First-principles data

## rocksalt SnSe
r²SCAN+rVV10 results
ε2^inter(3 eV): 18
ε2^inter(5 eV): 4.0

## tetragonal LaNb₂Os₂ (space group I4/mmm)
r2SCAN results
ε2^inter(0.5 eV): 54
ε2^inter(0.75 eV): 31
ε2^inter(1 eV): 26
ε2^inter(1.25 eV): 22
ε2^inter(1.5 eV): 27
ε2^inter(2 eV): 21

## orthorhombic Nd₃Zn₁₁ (space group Immm)
r2SCAN results
ε2^inter(0.5 eV): 78
ε2^inter(0.75 eV): 50
ε2^inter(1 eV): 42
ε2^inter(1.25 eV): 34
ε2^inter(1.5 eV): 31
ε2^inter(2 eV): 22

## monoclinic Ba₂CuGa (space group P2₁/m)
r2SCAN results
ε2^inter(0.5 eV): 47
ε2^inter(0.75 eV): 30
ε2^inter(1 eV): 19
ε2^inter(1.25 eV): 16
ε2^inter(1.5 eV): 17
ε2^inter(2 eV): 16

## hexagonal Ti₄ZnInO₂ (space group P6̄m2)
r2SCAN results
ε2^inter(0.5 eV): 66
ε2^inter(0.75 eV): 51
ε2^inter(1 eV): 35
ε2^inter(1.25 eV): 32
ε2^inter(1.5 eV): 31
ε2^inter(2 eV): 22

## orthorhombic Ba₆Zn₅Ga (space group Cmmm)
r2SCAN results
ε2^inter(0.5 eV): 50
ε2^inter(0.75 eV): 33
ε2^inter(1 eV): 27
ε2^inter(1.25 eV): 18
ε2^inter(1.5 eV): 12
ε2^inter(2 eV): 14

## orthorhombic Ba₃Hg₁₀In (space group Immm)
r2SCAN results
ε2^inter(3 eV): 9.0
ε2^inter(5 eV): 2.6

## Y2ZnGa2 (space group P4/mbm)
r2SCAN results
ε2^inter(0.5 eV): 41
ε2^inter(0.75 eV): 33
ε2^inter(1 eV): 32
ε2^inter(1.25 eV): 36
ε2^inter(1.5 eV): 26
ε2^inter(2 eV): 15

## hexagonal Y₂Au₂GeSi (space group P6̄m2)
r2SCAN results
ε2^inter(0.5 eV): 21
ε2^inter(0.75 eV): 45
ε2^inter(1 eV): 30
ε2^inter(1.25 eV): 27
ε2^inter(1.5 eV): 18
ε2^inter(2 eV): 19

## orthorhombic Ni₅As (space group Cmmm)
r2SCAN results
ε2^inter(3 eV): 9.9
ε2^inter(5 eV): 7.9

## monoclinic Hf₂Zr₂C₃ (space group C2/m)
r2SCAN results
ε2^inter(3 eV): 13
ε2^inter(5 eV): 8.4

## tetragonal Sc₄MnRh₅ (space group P4/mmm)
r2SCAN results
ε2^inter(0.5 eV): 90
ε2^inter(0.75 eV): 67
ε2^inter(1 eV): 44
ε2^inter(1.25 eV): 32
ε2^inter(1.5 eV): 20
ε2^inter(2 eV): 11

## tetragonal RuRh₅Pt₂ (space group I4/mmm)
r2SCAN results
ε2^inter(3 eV): 16
ε2^inter(5 eV): 3.9

## rhombohedral PdGaO₂ (space group R3̄m)
r2SCAN results
ε2^inter(0.5 eV): 0.07
ε2^inter(0.75 eV): 3.0
ε2^inter(1 eV): 4.6
ε2^inter(1.25 eV): 4.0
ε2^inter(1.5 eV): 3.6
ε2^inter(2 eV): 3.6

## YIr6Si4 (space group P-6m2)
r2SCAN results
ε2^inter(0.5 eV): 37
ε2^inter(0.75 eV): 34
ε2^inter(1 eV): 23
ε2^inter(1.25 eV): 18
ε2^inter(1.5 eV): 22
ε2^inter(2 eV): 20

## Hf2InB (space group P63/mmc)
r2SCAN results
ε2^inter(3 eV): 13
ε2^inter(5 eV): 8.6

## SrMgAg (space group Pnma)
r2SCAN results
ε2^inter(3 eV): 3.1
ε2^inter(5 eV): 2.1

## tetragonal Ba₂CaZn₃Ge₄ (space group P4̄m2)
r2SCAN results
ε2^inter(0.5 eV): 35
ε2^inter(0.75 eV): 20
ε2^inter(1 eV): 14
ε2^inter(1.25 eV): 12
ε2^inter(1.5 eV): 19
ε2^inter(2 eV): 19

## monoclinic La₂Ga₃Ge₂ (space group C2/m)
r2SCAN results
ε2^inter(0.5 eV): 37
ε2^inter(0.75 eV): 28
ε2^inter(1 eV): 25
ε2^inter(1.25 eV): 26
ε2^inter(1.5 eV): 22
ε2^inter(2 eV): 23

## tetragonal YTi₂Rh₃ (space group P4/mmm)
r2SCAN results
ε2^inter(3 eV): 18
ε2^inter(5 eV): 11

## MgNiPd2 (space group P4/mmm)
r2SCAN results
ε2^inter(0.5 eV): 73
ε2^inter(0.75 eV): 89
ε2^inter(1 eV): 56
ε2^inter(1.25 eV): 41
ε2^inter(1.5 eV): 34
ε2^inter(2 eV): 16

## Hf3Pd12Bi (space group P4/mmm)
r2SCAN results
ε2^inter(3 eV): 22
ε2^inter(5 eV): 7.8

## Ca3GaAlGe2 (space group Imm2)
r2SCAN results
ε2^inter(3 eV): 15
ε2^inter(5 eV): 6.4

## monoclinic Ba₂Ag₂Au (space group C2/m)
r2SCAN results
ε2^inter(3 eV): 4.8
ε2^inter(5 eV): 4.0